Crystal & Space group & Theory & Result \\
\hline
Ba2RhZn4 & I4/mmm & r²SCAN & avg. Bader vol. (Ba) 31.8 Å3; avg. Bader vol. (Rh) 23.4 Å3; avg. Bader vol. (Zn) 28.3 Å3 \\
Y3RuAl3Si2 & P-62m & r²SCAN & avg. Bader vol. (Y) 15.4 Å3; avg. Bader vol. (Ru) 33.7 Å3; avg. Bader vol. (Al) 11.7 Å3; avg. Bader vol. (Si) 29.9 Å3 \\
HfZrAuIn & P4mm & r²SCAN & avg. Bader vol. (Hf) 16.4 Å3; avg. Bader vol. (Zr) 16.7 Å3; avg. Bader vol. (Au) 23.9 Å3; avg. Bader vol. (In) 24.8 Å3 \\
V12MoAl3 & #47 & r²SCAN & avg. Bader vol. (V) 12.9 Å3; avg. Bader vol. (Mo) 20.3 Å3; avg. Bader vol. (Al) 14.7 Å3 \\
PdCu5Zn2 & #55 & r²SCAN & avg. Bader vol. (Pd) 16.1 Å3; avg. Bader vol. (Cu) 12.0 Å3; avg. Bader vol. (Zn) 11.5 Å3 \\
V12Ga3Sn & #47 & r²SCAN & avg. Bader vol. (V) 12.6 Å3; avg. Bader vol. (Ga) 17.7 Å3; avg. Bader vol. (Sn) 21.9 Å3 \\
In4SnSe7 & Pmn21 & r2SCAN+rVV10 & avg. Bader vol. (In) 20.5 Å3; avg. Bader vol. (Sn) 33.6 Å3; avg. Bader vol. (Se) 35.4 Å3 \\
Cd2P2Se6 & R-3 & r2SCAN+rVV10 & avg. Bader vol. (Cd) 17.9 Å3; avg. Bader vol. (P) 15.0 Å3; avg. Bader vol. (Se) 30.4 Å3 \\
BaSn5 & #191 & r²SCAN & avg. Bader vol. (Ba) 28.9 Å3; avg. Bader vol. (Sn) 30.7 Å3 \\
Zr(C2O4)(OH)2 & #15 & r²SCAN & avg. Bader vol. (Zr) 9.7 Å3; avg. Bader vol. (H) 1.8 Å3; avg. Bader vol. (C) 5.0 Å3; avg. Bader vol. (O) 14.8 Å3 \\
CrNi2Rh & #123 & r²SCAN & avg. Bader vol. (Cr) 9.7 Å3; avg. Bader vol. (Ni) 11.3 Å3; avg. Bader vol. (Rh) 15.4 Å3 \\
YNiCu & P-6m2 & r²SCAN & avg. Bader vol. (Y) 15.4 Å3; avg. Bader vol. (Ni) 19.0 Å3; avg. Bader vol. (Cu) 18.3 Å3 \\
Sc2IrGe2 & #127 & r²SCAN & avg. Bader vol. (Sc) 11.2 Å3; avg. Bader vol. (Ir) 25.2 Å3; avg. Bader vol. (Ge) 19.5 Å3 \\
La3Nb8O24 & C2/m & r²SCAN & avg. Bader vol. (La) 16.9 Å3; avg. Bader vol. (Nb) 9.2 Å3; avg. Bader vol. (O) 14.6 Å3 \\
KReO4 & I41/a & r²SCAN & avg. Bader vol. (K) 19.5 Å3; avg. Bader vol. (Re) 11.0 Å3; avg. Bader vol. (O) 17.7 Å3 \\
Y2MnIr2 & #71 & r²SCAN & avg. Bader vol. (Y) 15.2 Å3; avg. Bader vol. (Mn) 15.9 Å3; avg. Bader vol. (Ir) 27.6 Å3 \\
double antiperovskite Na6OSI2 & - & r²SCAN & avg. Bader vol. (Na) 10.2 Å3; avg. Bader vol. (O) 23.8 Å3; avg. Bader vol. (S) 40.5 Å3; avg. Bader vol. (I) 58.8 Å3 \\
TaFe5Pt6 & #65 & r²SCAN & avg. Bader vol. (Ta) 12.1 Å3; avg. Bader vol. (Fe) 10.4 Å3; avg. Bader vol. (Pt) 17.9 Å3 \\
RbBrF6 & #148 & r²SCAN & avg. Bader vol. (Rb) 25.5 Å3; avg. Bader vol. (Br) 9.1 Å3; avg. Bader vol. (F) 15.5 Å3 \\
Ca(PF6)F & #2 & r²SCAN & avg. Bader vol. (Ca) 12.0 Å3; avg. Bader vol. (P) 2.1 Å3; avg. Bader vol. (F) 13.1 Å3 \\
NaTlCa2I6 & R3 & r2SCAN+rVV10 & avg. Bader vol. (Na) 10.6 Å3; avg. Bader vol. (Tl) 33.7 Å3; avg. Bader vol. (Ca) 14.7 Å3; avg. Bader vol. (I) 54.5 Å3 \\
Ba2Ti3Ir4O18 & P21/c & r²SCAN & avg. Bader vol. (Ba) 22.5 Å3; avg. Bader vol. (Ti) 7.0 Å3; avg. Bader vol. (Ir) 11.2 Å3; avg. Bader vol. (O) 12.0 Å3 \\
MgRh6SiAs3 & #187 & r²SCAN & avg. Bader vol. (Mg) 6.3 Å3; avg. Bader vol. (Rh) 16.3 Å3; avg. Bader vol. (Si) 9.5 Å3; avg. Bader vol. (As) 16.6 Å3 \\
Rb2TlAgBr4 & #63 & r2SCAN+rVV10 & avg. Bader vol. (Rb) 28.1 Å3; avg. Bader vol. (Tl) 34.9 Å3; avg. Bader vol. (Ag) 24.2 Å3; avg. Bader vol. (Br) 42.2 Å3 \\
Sr2ScAg3Sn4 & #115 & r²SCAN & avg. Bader vol. (Sr) 21.0 Å3; avg. Bader vol. (Sc) 13.4 Å3; avg. Bader vol. (Ag) 26.0 Å3; avg. Bader vol. (Sn) 32.1 Å3 \\
V3WSe8 & #8 & r2SCAN+rVV10 & avg. Bader vol. (V) 9.8 Å3; avg. Bader vol. (W) 14.5 Å3; avg. Bader vol. (Se) 25.3 Å3 \\
Hf2Mn3Ni & #166 & r²SCAN & avg. Bader vol. (Hf) 15.8 Å3; avg. Bader vol. (Mn) 15.0 Å3; avg. Bader vol. (Ni) 16.2 Å3 \\
Sr3Gd4O9 & #146 & r²SCAN & avg. Bader vol. (Sr) 18.4 Å3; avg. Bader vol. (Gd) 15.2 Å3; avg. Bader vol. (O) 16.9 Å3 \\
CaLa3Co8P8 & #123 & r²SCAN & avg. Bader vol. (Ca) 12.0 Å3; avg. Bader vol. (La) 20.9 Å3; avg. Bader vol. (Co) 11.5 Å3; avg. Bader vol. (P) 17.9 Å3 \\
Li4NiPtO6 & #5 & r2SCAN+U & avg. Bader vol. (Li) 2.8 Å3; avg. Bader vol. (Ni) 6.7 Å3; avg. Bader vol. (Pt) 12.1 Å3; avg. Bader vol. (O) 12.1 Å3 \\
NiCu6Zn5 & Immm & r²SCAN & avg. Bader vol. (Ni) 12.1 Å3; avg. Bader vol. (Cu) 12.3 Å3; avg. Bader vol. (Zn) 12.0 Å3 \\
C32H22F2N6NiS4 & #2 & r2SCAN+rVV10 & avg. Bader vol. (Ni) 14.5 Å3; avg. Bader vol. (C) 9.9 Å3; avg. Bader vol. (N) 19.1 Å3; avg. Bader vol. (H) 6.1 Å3; avg. Bader vol. (S) 28.0 Å3; avg. Bader vol. (F) 15.5 Å3 \\